DFT results

We ran r2SCAN on Pd₂Mg₃ (No. 148) and found that its palladium electric field gradient (V_zz) is -5.63 ×10²¹ V/m², its Pd quadrupolar asymmetry parameter η_Q is 0.47, its magnitude of C_Q(Pd) is 89.8 MHz and its position of the highest-frequency peak in the palladium NQR spectrum is 25.9 MHz.
We ran r2SCAN on In₃Y₅Sr (No. 193) and found that its strontium electric field gradient (V_zz) is 2.46 ×10²¹ V/m², its Sr quadrupolar asymmetry parameter η_Q is 0.00, its magnitude of C_Q(Sr) is 18.1 MHz, its position of the highest-frequency peak in the strontium NQR spectrum is 3.02 MHz, its indium electric field gradient (V_zz) is -4.08 ×10²¹ V/m² and its In quadrupolar asymmetry parameter η_Q is 0.35.
We ran r2SCAN on GaSc₄GeN (No. 63) and found that its gallium electric field gradient (V_zz) is -2.39 ×10²¹ V/m², its Ga quadrupolar asymmetry parameter η_Q is 0.04, its magnitude of C_Q(Ga) is 9.89 MHz, its position of the highest-frequency peak in the gallium NQR spectrum is 4.94 MHz, its germanium electric field gradient (V_zz) is -4.30 ×10²¹ V/m² and its Ge quadrupolar asymmetry parameter η_Q is 0.03.
We ran r2SCAN on Al₃Au₂NiZr₃ (No. 189) and found that its zirconium electric field gradient (V_zz) is 6.08 ×10²¹ V/m², its Zr quadrupolar asymmetry parameter η_Q is 0.98, its magnitude of C_Q(Zr) is 25.9 MHz, its position of the highest-frequency peak in the zirconium NQR spectrum is 6.86 MHz, its nickel electric field gradient (V_zz) is -1.87 ×10²¹ V/m² and its Ni quadrupolar asymmetry parameter η_Q is 0.00.
We ran r²SCAN+rVV10 on CaRbBr₃ (No. 62) and found that its rubidium electric field gradient (V_zz) is -1.27 ×10²¹ V/m², its Rb quadrupolar asymmetry parameter η_Q is 0.58, its magnitude of C_Q(Rb) is 4.11 MHz, its position of the highest-frequency peak in the rubidium NQR spectrum is 2.17 MHz, its calcium electric field gradient (V_zz) is 0.27 ×10²¹ V/m² and its Ca quadrupolar asymmetry parameter η_Q is 0.53.
When PbMgCdO4 (Imma) is calculated with r2SCAN, the cadmium electric field gradient (V_zz) is -3.65 ×10²¹ V/m² and the Cd quadrupolar asymmetry parameter η_Q is 0.54.
We ran r²SCAN+rVV10 on ordered Ba₃PdI₁.₅Cl₀.₅ (No. 12) and found that its chlorine electric field gradient (V_zz) is 0.91 ×10²¹ V/m², its Cl quadrupolar asymmetry parameter η_Q is 0.08, its magnitude of C_Q(Cl) is 1.81 MHz and its position of the highest-frequency peak in the chlorine NQR spectrum is 0.904 MHz.
When In₂Zr₆H (No. 225) is calculated with r2SCAN, the zirconium electric field gradient (V_zz) is -5.36 ×10²¹ V/m², the Zr quadrupolar asymmetry parameter η_Q is 0.00, the magnitude of C_Q(Zr) is 22.8 MHz, the position of the highest-frequency peak in the zirconium NQR spectrum is 6.84 MHz, the indium electric field gradient (V_zz) is 0.00 ×10²¹ V/m² and the hydrogen electric field gradient (V_zz) is 0.00 ×10²¹ V/m².
When AuCs₃Se₂ (No. 167) is calculated with r²SCAN+rVV10, the cesium electric field gradient (V_zz) is 5.71 ×10²¹ V/m², the Cs quadrupolar asymmetry parameter η_Q is 0.80, the magnitude of C_Q(Cs) is 0.474 MHz, the position of the highest-frequency peak in the cesium NQR spectrum is 0.095 MHz, the selenium electric field gradient (V_zz) is 23.3 ×10²¹ V/m² and the Se quadrupolar asymmetry parameter η_Q is 0.00.
We ran r²SCAN+rVV10 on beta-K2SO4-type ZnRb₂Br₄ and found that its zinc electric field gradient (V_zz) is 0.76 ×10²¹ V/m², its Zn quadrupolar asymmetry parameter η_Q is 0.84, its magnitude of C_Q(Zn) is 2.25 MHz and its position of the highest-frequency peak in the zinc NQR spectrum is 0.612 MHz.
When Rh₂HfSi₂ (No. 139) is calculated with r2SCAN, the hafnium electric field gradient (V_zz) is -5.74 ×10²¹ V/m², the Hf quadrupolar asymmetry parameter η_Q is 0.00, the magnitude of C_Q(Hf) is 468 MHz, the position of the highest-frequency peak in the hafnium NQR spectrum is 100 MHz, the rhodium electric field gradient (V_zz) is 2.36 ×10²¹ V/m² and the Rh quadrupolar asymmetry parameter η_Q is 0.00.
When Sr₂O₂H₂ICl (No. 156) is calculated with r2SCAN, the iodine electric field gradient (V_zz) is 15.0 ×10²¹ V/m², the I quadrupolar asymmetry parameter η_Q is 0.00, the magnitude of C_Q(I) is 249 MHz, the position of the highest-frequency peak in the iodine NQR spectrum is 74.7 MHz, the chlorine electric field gradient (V_zz) is 1.00 ×10²¹ V/m² and the Cl quadrupolar asymmetry parameter η_Q is 0.00.
When SnZn₂Mg₈ (No. 12) is calculated with r2SCAN, the zinc electric field gradient (V_zz) is 1.83 ×10²¹ V/m², the Zn quadrupolar asymmetry parameter η_Q is 0.52, the magnitude of C_Q(Zn) is 5.41 MHz, the position of the highest-frequency peak in the zinc NQR spectrum is 1.55 MHz, the tin electric field gradient (V_zz) is 4.05 ×10²¹ V/m² and the Sn quadrupolar asymmetry parameter η_Q is 0.04.
We ran r2SCAN on Zn₄AuAg₄ (No. 139) and found that its silver electric field gradient (V_zz) is 3.37 ×10²¹ V/m², its Ag quadrupolar asymmetry parameter η_Q is 0.12, its zinc electric field gradient (V_zz) is 0.47 ×10²¹ V/m², its Zn quadrupolar asymmetry parameter η_Q is 0.25, its magnitude of C_Q(Zn) is 1.37 MHz and its position of the highest-frequency peak in the zinc NQR spectrum is 0.407 MHz.
We ran r²SCAN+rVV10 on ThRa₃Se₇ (No. 44) and found that its thorium electric field gradient (V_zz) is -10.2 ×10²¹ V/m², its Th quadrupolar asymmetry parameter η_Q is 0.29, its magnitude of C_Q(Th) is 770 MHz and its position of the highest-frequency peak in the thorium NQR spectrum is 227 MHz.
When Nb₂PTe₂ (No. 166) is calculated with r²SCAN+rVV10, the niobium electric field gradient (V_zz) is -2.05 ×10²¹ V/m², the Nb quadrupolar asymmetry parameter η_Q is 0.00, the magnitude of C_Q(Nb) is 15.8 MHz, the position of the highest-frequency peak in the niobium NQR spectrum is 2.64 MHz, the phosphorus electric field gradient (V_zz) is 0.95 ×10²¹ V/m² and the P quadrupolar asymmetry parameter η_Q is 0.00.